Simulation summary

* W2Au in I4/mmm, #139: DFT (r2SCAN) D(E) averaged from about 0.2 eV below to about 0.2 eV above EF 0.632 states/eV per atom, Fermi velocity averaged over the Fermi surface 5.388 10⁵ m/s